Calculated properties

According to DFT-r2SCAN, SrCuPuO5 [C2/c] has a hull distance of 132 meV atom⁻¹, a cohesive energy E<sub>c</sub> of 5.22 eV/atom, a N(E<sub>F</sub>) of 0.06 per eV per atom, a bare electronic specific heat coefficient γ of 1.20 mJ/(mol K²), a volumetric mass density of 6.60 g/cc and a heat of formation with spin-orbit effects included of -2.393 eV/atom.

According to r²SCAN+rVV10, monoclinic La<sub>2</sub>Sb<sub>3</sub>Sc [C2/m, no. 12] has a hull distance of 49 meV atom⁻¹, a cohesive energy E<sub>c</sub> of 4.85 eV/atom, a N(E<sub>F</sub>) of 0.12 per eV per atom, a bare electronic specific heat coefficient γ of 1.68 mJ/(mol K²), a volumetric mass density of 6.04 g/cc and a heat of formation with spin-orbit effects included of -1.344 eV/atom.

Experiment gives GaP (F-43m) a Grüneisen parameter of 0.76 (high-temperature value, thermal expansion) and a standard entropy of 12.4 cal/(mol K) (298 K). Experiment gives GaP (cubic, F-43m) a linear thermal expansion coefficient of 5.3 10⁻⁶/K. Experiment gives GaP (zincblende, F-43m) a linear thermal expansion coefficient of 5.3 10⁻⁶/K (300 K) and a heat capacity of 44.1 J/(mol K) (298.15 K). According to DFT-r2SCAN, hexagonal GaP has an isotropically averaged linear thermal expansion coefficient (TEC) at 300 K of 4.960 ×10⁻⁶ K⁻¹, a linear thermal expansivity normal to the c-axis at 300 K of 4.881 ×10⁻⁶ K⁻¹, a linear thermal expansivity along c at 300 K of 5.116 ×10⁻⁶ K⁻¹, a Grüneisen constant γ at 300 K of 0.731, a constant-pressure heat capacity (Cp) at 300 K of 43.54 J/(mol K) and an entropy at 298.15 K of 51.12 J/(mol K).

At the r²SCAN+rVV10 level, tetragonal LaPo<sub>2</sub> [P4/nmm, no. 129] shows a hull distance of 0.0 meV atom⁻¹, a cohesive energy E<sub>c</sub> of 4.41 eV/atom, a N(E<sub>F</sub>) of 0.19 per eV per atom, a bare electronic specific heat coefficient γ of 1.35 mJ/(mol K²), a volumetric mass density of 8.91 g/cc and a heat of formation with spin-orbit effects included of -1.275 eV/atom.

In the lab, FeNi2 (awaruite, Pm-3m) shows a density of 8.1 g/cm³ (natural mineral, specific gravity, minor Co, S and SiO2). According to DFT-r2SCAN, orthorhombic FeNi<sub>2</sub> [Immm, no. 71] has a hull distance of 37 meV atom⁻¹, a cohesive energy E<sub>c</sub> of 4.74 eV/atom, a N(E<sub>F</sub>) of 0.63 per eV per atom, a bare electronic specific heat coefficient γ of 4.44 mJ/(mol K²) and a volumetric mass density of 8.76 g/cc.

As measured, AgSr (orthorhombic, Pnma) has a density of 5.13 g/cm³ (X-ray diffraction). According to DFT-r2SCAN, orthorhombic AgSr [Cmcm, no. 63] has a hull distance of 0.0 meV atom⁻¹, a cohesive energy E<sub>c</sub> of 2.62 eV/atom, a N(E<sub>F</sub>) of 0.61 per eV per atom, a bare electronic specific heat coefficient γ of 2.88 mJ/(mol K²) and a volumetric mass density of 5.13 g/cc.

According to DFT-r2SCAN, Cu3Ge [Pm-3m] has a hull distance of 34 meV atom⁻¹, a cohesive energy E<sub>c</sub> of 3.86 eV/atom, a N(E<sub>F</sub>) of 0.30 per eV per atom, a bare electronic specific heat coefficient γ of 2.80 mJ/(mol K²) and a volumetric mass density of 8.82 g/cc.

At the r²SCAN+rVV10 level, Al2Se2S [C2/m] shows a S<sub>vib</sub> at 50 K of 14.5 J/(mol K), a S<sub>vib</sub> at 100 K of 45.5 J/(mol K), a S<sub>vib</sub> at 200 K of 102.0 J/(mol K), a S<sub>vib</sub> at 298 K of 144.0 J/(mol K), a S<sub>vib</sub> at 600 K of 225.5 J/(mol K) and a S<sub>vib</sub> at 1000 K of 288.0 J/(mol K).

At the r²SCAN+rVV10 level, melt-quenched amorphous Se-Ge-As-P (16 at.% Ge, 9 at.% As and 7 at.% P, balance Se) (remark: a learned potential made the glass) shows a phonon entropy at 300 K of 4.80 k_B per atom and a zero point energy E<sub>ZP</sub> of 29.2 meV atom⁻¹.

At the DFT-r2SCAN level, orthorhombic Ir<sub>5</sub>Ti<sub>6</sub>W [Cmmm, no. 65] shows a hull distance of 23 meV atom⁻¹, a cohesive energy E<sub>c</sub> of 6.80 eV/atom, a N(E<sub>F</sub>) of 0.65 per eV per atom, a bare electronic specific heat coefficient γ of 18.4 mJ/(mol K²), a volumetric mass density of 13.26 g/cc and a heat of formation with spin-orbit effects included of -0.820 eV/atom.

At the DFT-r2SCAN level, orthorhombic Co<sub>2</sub>ScTi<sub>3</sub> [Pmc2<sub>1</sub>, no. 26] shows a hull distance of 140 meV atom⁻¹, a cohesive energy E<sub>c</sub> of 4.72 eV/atom, a N(E<sub>F</sub>) of 1.02 per eV per atom, a bare electronic specific heat coefficient γ of 14.40 mJ/(mol K²) and a volumetric mass density of 5.39 g/cc.

According to PBEsol+DMFT, orthorhombic IrRuY [Imma, no. 74] (-3% (001) biaxial strain) has a Sommerfeld parameter γ of 8.544 mJ/(mol K²).

According to r²SCAN, quasi-harmonic to first order, at constant pressure, with the electrons' part, if any, Ba6Mg23 [Fm-3m] has a heat capacity at constant pressure at 300 K (r2SCAN) of 719 J/(mol K).

At the DFT-r2SCAN level, YP2 [P21/c] shows a hull distance of 55 meV atom⁻¹, a cohesive energy E<sub>c</sub> of 4.84 eV/atom, a N(E<sub>F</sub>) of 0.03 per eV per atom, a bare electronic specific heat coefficient γ of 0.18 mJ/(mol K²) and a volumetric mass density of 4.21 g/cc.

According to DFT-r2SCAN, Ba5In2Sn [I4/mcm] has a hull distance of 29 meV atom⁻¹, a cohesive energy E<sub>c</sub> of 2.85 eV/atom, a N(E<sub>F</sub>) of 0.48 per eV per atom, a bare electronic specific heat coefficient γ of 9.12 mJ/(mol K²), a volumetric mass density of 4.81 g/cc and a heat of formation with spin-orbit effects included of -0.573 eV/atom.

At the DFT-r2SCAN level, rhombohedral Al<sub>2</sub>C<sub>3</sub>Cr<sub>5</sub> [R-3m, no. 166] shows a hull distance of 18 meV atom⁻¹, a cohesive energy E<sub>c</sub> of 4.83 eV/atom, a N(E<sub>F</sub>) of 0.49 per eV per atom, a bare electronic specific heat coefficient γ of 11.5 mJ/(mol K²) and a volumetric mass density of 5.36 g/cc.